Computed values

- AlCs2NaP2 (Ibam), (010) surface plane: r²SCAN+rVV10 surface EA (semi-local DFT) -0.27 eV, surface semilocal ionization energy 1.49 eV
- hübnerite (MnO4W), (010) surface plane: r²SCAN+rVV10 surface EA (semi-local DFT) 3.56 eV, surface semilocal ionization energy 5.37 eV